Computed values

crystal & symmetry & theory & result \\
\hline
C$_6$H$_4$N$_2$O$_5$ & P2$_1$2$_1$2$_1$, No. 19 & r2SCAN+rVV10 & cell volume V (68 atoms) 678.6 Å³ \\
BaSnF6 & R-3 & PBE & cell volume V (hexagonal axes) 562.1 Å³; number of atoms in the cell 24 \\
Cs$_2$BaMgH$_6$ & Fm$\bar{3}$m, No. 225 & r2SCAN & unit cell volume (40 atoms) 790.0 Å³ \\
Tl$_2$Cd$_3$Te$_4$ & Ibam, No. 72 & PBE & volume of the unit cell (Z = 4) 1308 Å³; volume per atom 36.32 Å³ \\